Simulation summary

When K2SnAs2S6 (phase not stated) is measured, the density is 3.18 g/cm³ (calculated from X-ray cell). Calculations on K2SnAs2S6 [#147] with r2SCAN yield a density ρ of 3.15 g/cm³, a decomposition energy (negative if stable) of -25 meV/atom and an energy of cohesion of 3.31 eV per atom.

Measurements on ZrO2 (monoclinic baddeleyite, P21/c) find a density of 5850 kg/m³ (298 K). Measurements on ZrO2 (monoclinic, P21/c) find a cohesive energy of 7.63 eV per atom (atomization enthalpy at 298 K, thermochemical cycle). Calculations on ZrO2 [C2/m] with r2SCAN yield a density ρ of 4.59 g/cm³, a decomposition energy (negative if stable) of 91 meV/atom and an energy of cohesion of 7.44 eV per atom.

With r2SCAN, we obtain for Na2SrCdAs2 [#26] a density ρ of 4.38 g/cm³, a decomposition energy (negative if stable) of -38 meV/atom and an energy of cohesion of 2.62 eV per atom.

Calculations on CsCo2(PO4)2 [#82] with r2SCAN yield a density ρ of 2.95 g/cm³, a decomposition energy (negative if stable) of 41 meV/atom and an energy of cohesion of 5.05 eV per atom.